Simulation summary

crystal & symmetry & method & result \\
\hline
Zn3GeO4 & Cm & rev-vdW-DF2 & cell volume (16 atoms) 209.5 Å³ \\
AsOSmZn & #129 & HSE06 & cell volume (Z = 2) 144.2 Å³; volume per atom 18.03 Å³ \\
Sc2Se6Sn3 & #162 & PBEsol & cell volume (Z = 1) 294.5 Å³; volume per atom 26.77 Å³ \\
Al2Ti & #65 & r²SCAN-L & cell volume (12 atoms) 186.9 Å³ \\
MnPb3Ru4 & #139 & HSE06 & cell volume (16 atoms) 268.4 Å³; volume per atom 16.78 Å³ \\
MoTa3 & #71 & r2SCAN & cell volume (8 atoms) 138.9 Å³; volume per atom 17.36 Å³ \\
Fe2PtPd9 & P4/mmm & RPBE & cell volume 183.1 Å³; number of formula units Z 1; volume per atom 15.26 Å³ \\
alpha-OSn & #129 & LDA & cell volume 65.22 Å³; number of formula units Z 2 \\
SrCaTe2 & P4/mmm & LDA & cell volume (4 atoms) 130.2 Å³ \\
AgTi2 & #139 & EAM (force field) & cell volume (6 atoms) 107.4 Å³ \\
YAlTa2O8 & P2 & MACE-MPA-0 (machine-learned potential) & cell volume (12 atoms) 142.4 Å³ \\
MnSi & #221 & PBEsol & cell volume (Z = 1) 21.19 Å³ \\